DFT results

Task: estimate the HSE06 result for B₃Co₆GeHf₃Si₂ (No. 42).
Answer: unit-cell volume 696.4 Å³ and number of formula units Z 4

Q: What does r2SCAN give for Co₂Fe₃ (No. 139)?
A: The unit-cell volume (Z = 2) is 115.1 Å³.

Task: estimate the r2SCAN result for Ag₂GeS₃ (No. 36).
Answer: volume of the conventional unit cell (24 atoms) 536.6 Å³

Q: What does r2SCAN+D3(BJ) give for SnInBiSe (P3m1)?
A: The unit cell volume is 132.9 Å³ and the number of atoms in the cell is 4.

Q: What does HSE06 give for CoNi₂Sn₈ (No. 2)?
A: The cell volume V (Z = 1) is 237.0 Å³ and the volume per atom is 21.54 Å³.

Task: estimate the r2SCAN result for RhV₈ (No. 139).
Answer: unit cell volume (Z = 2) 237.8 Å³

Task: estimate the r2SCAN result for Ca3Cd2 (P-3m1).
Answer: conventional cell volume 163.0 Å³ and number of atoms in the cell 5

Q: What does HSE06 give for BrCl₃CsGeRb (No. 38)?
A: The unit cell volume is 975.5 Å³, the number of formula units Z is 4 and the volume per atom is 34.84 Å³.

Task: estimate the r2SCAN+rVV10 result for Ag₂IInS₂ (No. 36).
Answer: volume of the conventional unit cell (24 atoms) 626.2 Å³

Task: estimate the r2SCAN+rVV10 result for Cr3IrN (Pm-3m) (remark: doubtful: the cells may be in different spin or electronic states, so their differences needn't come from the stated change).
Answer: volume of the conventional unit cell 53.93 Å³ and number of formula units Z 1

Q: What does r2SCAN give for B₈Pd₁₅V (No. 8)?
A: The conventional cell volume (48 atoms) is 611.0 Å³ and the volume per atom is 12.73 Å³.

Q: What does r2SCAN give for O₈Ta₂W (No. 8)?
A: The unit cell volume is 304.1 Å³, the number of formula units Z is 2 and the volume per atom is 13.82 Å³.

Task: estimate the PBEsol result for MnBe3Se4 (P-43m) (remark: not the ground state).
Answer: cell volume (Z = 1) 149.2 Å³

Task: estimate the HSEsol result for cubic iron germanide.
Answer: unit cell volume (8 atoms) 106.8 Å³ and volume per atom 13.35 Å³

Q: What does SevenNet-l3i5 (machine-learned potential) give for BaHfPSb (No. 8)?
A: The cell volume V (24 atoms) is 686.8 Å³ and the volume per atom is 28.62 Å³.

Q: What does r2SCAN+rVV10 give for PtSe₄W (No. 10)?
A: The cell volume is 130.8 Å³, the number of formula units Z is 1 and the volume per atom is 21.80 Å³.

Q: What does Stillinger-Weber (force field) give for Cd₄SSeTe₂ (No. 156)?
A: The volume of the unit cell is 478.9 Å³ and the number of formula units Z is 2.

Task: estimate the PET-MAD-S 1.6 (machine-learned potential) result for AsAuCa (No. 186) (remark: doubtful).
Answer: unit cell volume 134.4 Å³ and number of formula units Z 2

Task: estimate the CHGNet 0.3.0 (machine-learned potential) result for ordered PtGe₀.₅Si₀.₅ (No. 11) (remark: doubtful: it relaxed to a cell whose proportions differ from the given one's by over 8%).
Answer: cell volume V (8 atoms) 133.4 Å³

Task: estimate the rVV10 result for O₄Pb₃Sn (No. 107).
Answer: cell volume 324.0 Å³ and number of atoms in the cell 16

Task: estimate the MACE-MPA-0 (machine-learned potential) result for Au₄GeMg₅ (No. 123).
Answer: unit-cell volume (Z = 1) 182.3 Å³

Task: estimate the vdW-DF-cx result for LiS₂Sm (No. 166).
Answer: unit cell volume (hexagonal axes, Z = 3) 249.6 Å³ and volume per atom 20.80 Å³

Task: estimate the r2SCAN result for Sc4NiIr2 (R-3m).
Answer: cell volume V (hexagonal axes, Z = 3) 384.1 Å³

Q: What does r2SCAN give for AlN₂SZr₄ (No. 187)?
A: The conventional cell volume is 125.5 Å³, the number of atoms in the cell is 8 and the volume per atom is 15.69 Å³.